Calculations on Pa₂CuSn₆ in Fm3̄m, cubic with r²SCAN yield a cell volume V of 880.2 Å³ and a number of atoms in the cell of 36.
Calculations on Re₂C in P6₃/mmc, hexagonal with r²SCAN yield a conventional cell volume (6 atoms) of 69.06 Å³.
Calculations on Ba₃MnTc₂O₉ in R3̄m, rhombohedral with r2SCAN+U yield a cell volume V (hexagonal axes, 45 atoms) of 623.7 Å³.
Calculations on Cs₂RbVOF₅ in I4mm, tetragonal with PET-OMat-S (machine-learned potential) yield a unit cell volume of 410.2 Å³ and a number of formula units Z of 2.
Calculations on SbAs3O4F4 in P1 with rVV10 yield a volume of the unit cell of 201.9 Å³ and a number of atoms in the cell of 12.
With r²SCAN, we obtain for AgZnAsO₄ in I4̄, tetragonal a unit cell volume (14 atoms) of 203.9 Å³.
With PBEsol+D3(BJ), we obtain for Lu4SiCCl4 in P2/m a cell volume V (10 atoms) of 206.0 Å³ and a volume per atom of 20.60 Å³.
With r²SCAN, we obtain for HfPb2 in Cmcm a cell volume V (Z = 4) of 299.7 Å³.